Computed values

Compound & Space group & Functional & Reflectivity for light of wavelength 450 nm [%] & Reflectivity for light of wavelength 550 nm [%] & Reflectivity for light of wavelength 633 nm [%] & Reflectivity for light of wavelength 650 nm [%] \\
\hline
monoclinic Ba$_2$CaYSe$_4$ & P2/m & r²SCAN+rVV10 & 16 & 11 & 7 & 7 \\
CaTa4N6 & Cmcm & r2SCAN & 33 & 48 & 57 & 57 \\